DFT results

r²SCAN+rVV10 run on Cs3Ce2AgS6 [#12] finished: volume = 29.1 Å³ per atom
r²SCAN+rVV10 run on P6/mmm HfB2(11-20) on Cmc21 Bi2GeO5(100) (remark: this method failed a lab check: work of separation) finished: work of separation per unit area = 3.17 J/m²
G₀W₀@r²SCAN (with r²SCAN's spin-orbit coupling added) run on HgCd6Te7 [#146] finished: calculated spin-orbit-corrected G0W0 minimum direct gap = 1.21 eV, calculated G0W0+SOC direct–fundamental gap difference = 0.00 eV
r²SCAN run on BeP2 [C2/c] finished: electron DOS effective mass = 1.3 m_0, conduction band effective density of states Nc at 300 K = 3.9e+19 cm^-3, energy of the next conduction band above the lowest one = 0.06 eV, effective mass of a hole (m*h) = 0.38 m_0, hole DOS effective mass = 0.93 m_0, effective density of states for holes at T = 300 K = 2.2e+19 cm^-3
r²SCAN run on (001) Hf2Hg surface [#139], terminated by half a layer of Hg, with Hf beneath finished: Δz of surface Hg (positive away from the slab center) = -0.01 angstrom
r²SCAN run on PdAgAuAl [P4mm] finished: elastic modulus c11 = 171 GPa, elastic modulus c12 = 122 GPa, elastic modulus c13 = 123 GPa, elastic modulus c33 = 157 GPa, elastic modulus c44 = 58.8 GPa, elastic modulus c66 = 46.4 GPa
r²SCAN run on HfH2Te [#160] finished: one-dimensional rms displacement of Hf atoms at 298 K = 0.068 angstrom, one-dimensional rms displacement of H atoms at 298 K = 0.150 angstrom, one-dimensional rms displacement of Te atoms at 298 K = 0.068 angstrom
r²SCAN run on EuPtGe3 [#107] finished: one-dimensional rms displacement of Eu atoms at 298 K = 0.100 angstrom, one-dimensional rms displacement of Pt atoms at 298 K = 0.080 angstrom, one-dimensional rms displacement of Ge atoms at 298 K = 0.092 angstrom
r²SCAN run on Mn2CrGe [F-43m] finished: occupation n_3d per Mn atom = 5.6, occupied Mn 3d band centre relative to EF = -3.44 eV, occupation n_3d per Cr atom = 5.1, occupied Cr 3d band centre relative to EF = -2.41 eV, occupation n_4s per Ge atom = 1.5, occupied Ge 4s band centre relative to EF = -9.80 eV
r²SCAN run on (010) Tm3AlO6 surface [#14] finished: surface energy γ = 1.47 J/m²
r²SCAN run on Ag2NbV2S6 [#2] finished: ⟨V_Bader⟩(Ag) = 21.9 Å^3, ⟨V_Bader⟩(Nb) = 12.0 Å^3, ⟨V_Bader⟩(V) = 9.6 Å^3, ⟨V_Bader⟩(S) = 23.8 Å^3
r²SCAN+U run on TbCu3FeTi3O12 [#148] finished: bulk modulus = 226 GPa